Computed values

## BeHfN2 [P3m1, #156]
DFT (r2SCAN) results
formation energy from the elements: -1.45 eV per atom

## interfacial nitrogen impurity on silicon lattice sites, CoSi2(001) on Si(001), with half a monolayer of cobalt, 1.69×10¹⁴ cm⁻²
DFT (r2SCAN) results
remark: another sort of site lies lower; the contact is strongly strained; a lone dopant may differ; an idealized interface; this method failed its lab check
energy of an interstitial in bulk Si relative to the main interface site: 0.81 eV
site energy w.r.t. the main interface site (substitutional, bulk-like Si): 0.95 eV
energy at the substitutional site in the seventh Si atomic layer relative to the main interface site: 0.85 eV
substitutional impurity energy in the third atomic plane of silicon, referenced to the principal interface site: 0.11 eV
relative energy (Si site in the 2nd Si atomic layer vs. main interface site): 0.00 eV
energy difference ΔE for Si-site substitution in the first Si atomic layer, measured from the main interface site: 0.30 eV

## C5FeO5 [C2/c, #15], under 2 GPa
DD-r2SCANH results
calculated band gap Eg: 6.42 eV

## CuFeIrS4 [Imma]
DFT (r2SCAN) results
remark: only rough, in a semimetal
plasma frequency anisotropy ωp,mid/ωp,max along the principal axes: 0.52

## Ba3Sr2Ag2 [C2/m]
DFT (r2SCAN) results
⟨V_Bader⟩(Ba): 41.7 Å³
⟨V_Bader⟩(Sr): 43.0 Å³
⟨V_Bader⟩(Ag): 54.2 Å³

## CeCmV2O8 [I-4m2]
r2SCAN+U results
total magnetic moment: 8 μB per formula unit
saturation magnetisation μ_0M_s: 0.53 T

## TlUH2Br8 [P-1]
r2SCAN+rVV10 results
B/G: 2.72
speed of sound (longitudinal): 1.81 km s⁻¹
speed of sound (transverse waves): 0.90 km s⁻¹
mean sound speed: 1.01 km s⁻¹
Debye temperature TD: 95 K
amorphous limit of the lattice thermal conductivity: 0.20 W m-1 K-1

## La2NiPt3Ge4 [P-4m2, #115]
DFT (r2SCAN) results
Ni quadrupolar coupling magnitude: 2.17 MHz
Ni NQR frequency ν_NQR (highest line): 1.08 MHz

## WMnPt2 [P4/mmm, #123]
DFT (r2SCAN) results
total magnetic moment per atom: 0.00 μB per atom

## film of Hf3Ge2(100) (P4/mbm) on thorium mononitride (100) (Fm-3m)
r2SCAN+rVV10 results
work of separation per unit area: 2.95 J m⁻²
d_min (film–substrate): 2.13 Å
contact potential: 0.92 eV

## LiMgMoCl6 [P-31c]
hybrid DFT (HSE06) results
calculated Eg (direct): 3.63 eV

## CuHg2GaSe4 [I-42m, #121]
r2SCAN+rVV10 results
Cu 3d PDOS at EF (states/eV/Cu atom): 0.008
Hg 5d PDOS at EF (states/eV/Hg atom): 0.00
Ga 4s PDOS at EF (states/eV/Ga atom): 0.00
Ga 4p PDOS at EF (states/eV/Ga atom): 0.00
Se 4p PDOS at EF (states/eV/Se atom): 0.004